With mTASK, we obtain for Na2TlInCl4 (P2/m) an average electron effective mass of 0.72 m_e.
Calculations on Al2 Ba1 O6 Zr1 (#14) with GGA-PBEsol yield an average electron effective mass of 0.48 m_e.
Calculations on YSb3Te6 (P21/m) with r²SCAN+rVV10 yield an average electron effective mass of 0.51 m_e.
With TASK, we obtain for Li5NI2 (Immm) (on the lattice of Li5NBr2) an average electron effective mass of 0.39 m_e.
Calculations on Na2LiWO3F3 (R3) with r²SCAN+D3(BJ) yield an average electron effective mass of 3.28 m_e.
With r²SCAN+U, we obtain for Co3 O8 Zn2 (#2) an average electron effective mass of 9.10 m_e.
Calculations on Fe3 Ge3 Hf2 Ru3 Ti1 (#44) with HSE (remark: doubtful) yield an average electron effective mass of 1.41 m_e.
With r²SCAN+rVV10, we obtain for O1 Rb2 S2 Si1 (#12) an average electron effective mass of 0.40 m_e.
With r²SCAN+rVV10, we obtain for Pb3(XeF2)11(PF6)6 (C2/m) an average electron effective mass of 1.50 m_e.
Calculations on Cl2 H1 Sm1 (#160) with r²SCAN+rVV10 yield an average electron effective mass of 1.30 m_e.
With r²SCAN+rVV10, we obtain for Se2 Zr1 (#87) an average electron effective mass of 0.71 m_e.
Calculations on Ag1 Cu1 F6 Rb1 (#5) with r²SCAN yield an average electron effective mass of 9.00 m_e.